DFT results

Cr2MnZr (space group F-43m, No. 216) by HISS => cell volume V (Z = 4) 211.4 Å³
D1a Ni4W by MACE-MPA-0 (machine-learned potential) => unit cell volume (Z = 2) 117.7 Å³, volume per atom 11.77 Å³
Ca3O6Te (space group R3, No. 146) by r²SCAN => conventional cell volume (hexagonal axes, 30 atoms) 399.9 Å³
AlN (space group F-43m, No. 216) by SCAN => volume of the conventional unit cell (Z = 4) 83.11 Å³
GaNbMoO7 (space group P-1) by r2SCAN+rVV10 => cell volume V (Z = 4) 444.0 Å³
Ge2Y (space group I41/amd, No. 141) by GGA-PBEsol => unit-cell volume (12 atoms) 253.0 Å³
C28H28CuN2O8 (space group P-1, No. 2) by r2SCAN+rVV10 => volume of the unit cell 615.7 Å³, number of formula units Z 1, volume per atom 9.190 Å³
AsLaZn (space group P3m1, No. 156) by GGA-PBEsol => cell volume 66.09 Å³, number of atoms in the cell 3
Ba2Mn3O9Sr (space group P63/mmc, No. 194) by PBE+U => unit cell volume (Z = 2) 375.9 Å³
ZnAl3O5 (space group R-3m) by r²SCAN => unit cell volume (hexagonal axes, 135 atoms) 1345 Å³
breithauptite (NiSb) (space group P63/mmc) by r²SCAN => volume of the unit cell 68.48 Å³, number of formula units Z 2
FeSi2 (space group I4/mcm, No. 140) by HSE (remark: not the ground state) => unit cell volume 147.5 Å³, number of atoms in the cell 12, volume per atom 12.29 Å³
Br7Mn2W (space group P2, No. 3) by r2SCAN+U+rVV10 => volume of the conventional unit cell 647.2 Å³, number of atoms in the cell 20
MgZn4O5 (space group C2/m) by r²SCAN => volume of the unit cell 192.7 Å³, number of formula units Z 2
AgSbF6 (space group Fm-3m) by SCAN+rVV10 => volume of the unit cell 623.8 Å³, number of atoms in the cell 32
TiNbMnRu (space group Cmm2) by PET-OMat-S (machine-learned potential) => volume of the conventional unit cell 116.8 Å³, number of atoms in the cell 8, volume per atom 14.60 Å³
MoNb2W (space group Cmm2, No. 35) by SCAN => cell volume 132.9 Å³, number of formula units Z 2, volume per atom 16.61 Å³
P2SeY3 (space group P-3m1, No. 164) by r²SCAN => unit cell volume 139.7 Å³, number of atoms in the cell 6
NTaV (space group P4/nmm, No. 129) by GGA-PBEsol => volume of the unit cell 68.26 Å³, number of atoms in the cell 6
La4Pd3PtSi4 (space group C2, No. 5) by MACE-MPA-0 (machine-learned potential) => unit-cell volume (24 atoms) 543.7 Å³
Ge3SSe2 (space group C2/m, No. 12) by HSE06+D3 => cell volume (24 atoms) 487.0 Å³
Cu2Cd (space group P63/mmc) by PET-MAD-S 1.6 (machine-learned potential) => volume of the unit cell (24 atoms) 343.4 Å³
O3SbY (space group R3m, No. 160) by r²SCAN => cell volume (hexagonal axes) 265.8 Å³, number of atoms in the cell 15
AlAs4In5Sb2 (space group Pmm2, No. 25) by MACE-MPA-0+D3(BJ) (machine-learned potential) => unit-cell volume (12 atoms) 354.7 Å³